Computed values

Formula  Functional  Remark  Total thermal conductivity at 600 K [W/mK]
Ni70B30 metallic glass  DFT-r2SCAN  a learned potential made the glass; this method failed its lab check  14.3